Computed values

Compound	Space group	Theory	Remark	ΔH_f [eV/atom]
Ag4In3SbO4S4	I4mm	TM	doubtful: it includes the strain energy of another functional's geometry	-0.68
Hf2Co2Ir	P4/mbm	r2SCAN	-	-0.43